DFT results

| compound | symmetry | functional | remark | result |
|---|---|---|---|---|
| Ga2In3As5 | R3m, rhombohedral | r2SCAN | - | unit cell volume (hexagonal axes) 785.9 Å³; number of formula units Z 3 |
| TaAsSe | Immm, orthorhombic | PET-OMat-S (machine-learned potential) | - | unit cell volume (12 atoms) 228.2 Å³ |
| rutile SnO2 | P4_2/mnm, tetragonal | PW91 | - | unit cell volume (6 atoms) 77.87 Å³ |
| Nb4Co3 | P6/mmm, hexagonal | SOGGA | - | unit cell volume (7 atoms) 97.91 Å³ |
| Pb3Nb2HfO9 | P-3m1, trigonal | r2SCAN+rVV10 | - | unit cell volume (15 atoms) 202.6 Å³ |
| Magnéli phase W10O29 | - | rVV10 | - | unit cell volume (Z = 2) 1115 Å³ |
| 1T-TiS2 | - | GFN1-xTB (tight binding) | doubtful: it relaxed to a cell whose proportions differ from the given one's by over 8% | unit cell volume (Z = 1) 51.97 Å³ |
| NaCl-type GaAs | - | r2SCAN | - | unit cell volume 151.5 Å³; number of formula units Z 4 |
| Ga3InN4 | P3m1, trigonal | PBEsol | - | unit cell volume 98.82 Å³; number of formula units Z 1 |
| Cd2Hg3S2Se3 | Cm, monoclinic | Stillinger-Weber (force field) | - | unit cell volume 534.6 Å³; number of formula units Z 2 |
| Cs2PdTe2 | Immm | vdW-DF-C09 | - | unit cell volume (10 atoms) 367.1 Å³ |
| NbPtSi | F-43m, cubic | PBEsol | - | unit cell volume 210.2 Å³; number of formula units Z 4 |
| Ca6SeTe3S2 | C2, monoclinic | PBEsol | - | unit cell volume 652.3 Å³; number of atoms in the cell 24 |
| Mo2FeB2 | P4/mbm, tetragonal | r2SCAN | - | unit cell volume 105.2 Å³; number of atoms in the cell 10; volume per atom 10.52 Å³ |
| Ni2AuBi | Fm-3m | PBE | - | unit cell volume 264.8 Å³; number of atoms in the cell 16 |
| BaMnWO6 | P312, trigonal | r2SCAN | - | unit cell volume 130.2 Å³; number of atoms in the cell 9 |
| Fe5Co3PdNi | P4mm, tetragonal | PBEsol | - | unit cell volume (Z = 1) 114.4 Å³ |
| Co2Ge3Te3 | R-3 | r2SCAN+rVV10 | - | unit cell volume (hexagonal axes) 984.5 Å³; number of atoms in the cell 48; volume per atom 20.51 Å³ |
| UNi4In | F-43m | r2SCAN | - | unit cell volume (24 atoms) 343.7 Å³ |
| CuMnSb | I-4m2, tetragonal | PET-OMat-S (machine-learned potential) | - | unit cell volume 113.8 Å³; number of atoms in the cell 6; volume per atom 18.96 Å³ |
| Pt3Ag2Cu7 | P-4m2, tetragonal | PET-OMat-S (machine-learned potential) | - | unit cell volume 165.4 Å³; number of atoms in the cell 12 |
| MnCo3Ni12 | P4/mmm, tetragonal | MEAM (force field) | - | unit cell volume (Z = 1) 177.0 Å³ |
| Cs2AuBi | Cmcm, orthorhombic | r2SCAN+D3(BJ) | - | unit cell volume 688.3 Å³; number of formula units Z 4; volume per atom 43.02 Å³ |
| NbIBr | F-43m | r2SCAN | - | unit cell volume 1290 Å³; number of atoms in the cell 48 |
| Cs2LaBiS4 | P2/m, monoclinic | SevenNet-l3i5 (machine-learned potential) | - | unit cell volume 257.5 Å³; number of formula units Z 1 |
| double perovskite Ba2NiWO6 | - | SevenNet-l3i5 (machine-learned potential) | - | unit cell volume (Z = 4) 551.7 Å³ |
| BaPoO3 | R-3 | r2SCAN | - | unit cell volume (hexagonal axes) 586.5 Å³; number of atoms in the cell 30 |
| C3Si3N8 | Pm, monoclinic | LDA | - | unit cell volume 113.1 Å³; number of formula units Z 1 |
| Hf2ZnN | R-3m | PET-MAD-S 1.6 (machine-learned potential) | - | unit cell volume (hexagonal axes, 12 atoms) 185.2 Å³ |
| Pu4YCo3 | I4/mcm, tetragonal | BEEF-vdW | doubtful | unit cell volume (32 atoms) 690.8 Å³ |
| YScO3 | P2_1/m, monoclinic | PET-OMat-S (machine-learned potential) | - | unit cell volume 138.6 Å³; number of atoms in the cell 10 |
| BeHg3TeS3 | Amm2 | SCAN | - | unit cell volume 393.4 Å³; number of formula units Z 2 |